Computed values

| Formula | Symmetry | Method | Remark | Result |
|---|---|---|---|---|
| monoclinic ordered Ba2AuAs0.5P0.5 | P2/m | r²SCAN+rVV10 | - | unit cell volume 291.1 Å³; number of atoms in the cell 8 |
| orthorhombic CdB4Ga | Pmmm | GGA-PBEsol | - | unit cell volume (6 atoms) 61.22 Å³; volume per atom 10.20 Å³ |
| monoclinic Au2AgZn | C2/m | GGA-PBEsol | - | unit-cell volume (Z = 2) 129.3 Å³ |
| Ca4Cu4SbAs3 | I4mm | HSE | - | cell volume V 495.3 Å³; number of formula units Z 2; volume per atom 20.64 Å³ |
| Ba | Im-3m | r²SCAN | - | volume of the conventional unit cell 129.7 Å³; number of atoms in the cell 2 |
| tetragonal LaGe2TaO6 | P4/mmm | SevenNet-l3i5 (machine-learned potential) | - | unit cell volume (Z = 1) 156.9 Å³; volume per atom 15.69 Å³ |
| ZrMo3Se2Te6 | P3m1 | BEEF-vdW | - | cell volume V (Z = 1) 321.6 Å³; volume per atom 26.80 Å³ |
| orthorhombic V3Fe4Ga | Pmmm | GGA-PBEsol | - | unit cell volume 90.84 Å³; number of formula units Z 1; volume per atom 11.35 Å³ |
| Sc3CuAu2Si3 | Amm2 | GGA-PBE | - | volume of the unit cell (Z = 2) 305.2 Å³ |
| cubic Rb2SeBr6 | Fm-3m | r²SCAN | - | volume of the unit cell (Z = 4) 1202 Å³ |
| orthorhombic Y6Zn3AlGa2 | Immm | r²SCAN | - | cell volume V (24 atoms) 546.8 Å³; volume per atom 22.78 Å³ |
| monoclinic AsTe2 | C2 | r²SCAN+rVV10 | - | unit cell volume (24 atoms) 765.1 Å³; volume per atom 31.88 Å³ |
| cubic K2TaAlO6 | Fm-3m | PET-OMat-S (machine-learned potential) | - | volume of the unit cell (40 atoms) 493.9 Å³ |
| orthorhombic RbKBa5Nb8O26 | Imm2 | r²SCAN | - | cell volume 1237 Å³; number of formula units Z 2; volume per atom 15.09 Å³ |
| Rb3CrV2O8 | P-3m1 | r²SCAN+U | - | unit-cell volume 218.5 Å³; number of formula units Z 1; volume per atom 15.61 Å³ |
| orthorhombic Sc3Ge7 | Cmmm | r²SCAN | - | unit cell volume 362.4 Å³; number of formula units Z 2 |
| hexagonal MgMoB4 | P6/mmm | r²SCAN | - | cell volume (Z = 1) 54.30 Å³ |
| orthorhombic ordered Cs0.25K0.75B3H8 | Pmm2 | r²SCAN | - | volume of the unit cell (48 atoms) 492.0 Å³; volume per atom 10.25 Å³ |
| cubic NbW3 | Pm-3n | revTPSS | - | cell volume 130.7 Å³; number of formula units Z 2; volume per atom 16.34 Å³ |
| trigonal Ba2Ga3PbH3 | P3m1 | r²SCAN | - | volume of the conventional unit cell (9 atoms) 188.3 Å³ |
| trigonal ZrGe2O6 | P-31m | r²SCAN | - | cell volume V (9 atoms) 94.41 Å³ |
| CsRbH2I4 | I422 | r²SCAN0+SOC | - | unit cell volume 647.0 Å³; number of formula units Z 2 |
| SnSi3O8 | Immm | SevenNet-0 (machine-learned potential) | - | cell volume V 440.3 Å³; number of formula units Z 4 |
| rhombohedral LiScO2 (lithium scandate) | R-3m | r²SCAN | - | volume of the unit cell (hexagonal axes, Z = 3) 121.4 Å³ |
| LuRhF6 | R-3 | HSE | doubtful: it relaxed to a cell whose proportions differ from the given one's by over 8% | volume of the conventional unit cell (hexagonal axes, Z = 3) 383.9 Å³ |
| NbRu2Ti | P4/mmm | r²SCAN | - | cell volume V 60.58 Å³; number of formula units Z 1; volume per atom 15.14 Å³ |
| monoclinic CsBr4 | P2_1/c | r²SCAN+rVV10 | - | volume of the conventional unit cell 720.2 Å³; number of formula units Z 4 |
| BeCu | Pm-3m | TM | - | conventional cell volume (2 atoms) 18.83 Å³ |
| cubic Zr7MoN8 | Fm-3m | r²SCAN | - | conventional cell volume (64 atoms) 755.8 Å³ |
| tetragonal Ba4In2O | I4_1/amd | r²SCAN | - | unit-cell volume (28 atoms) 935.8 Å³ |
| orthorhombic CsBeAuS2 | Cccm | HSEsol | - | volume of the conventional unit cell (Z = 4) 470.8 Å³ |
| monoclinic Mg2CoCu3O6 | Pm | PET-OMat-S (machine-learned potential) | - | unit cell volume (12 atoms) 122.8 Å³ |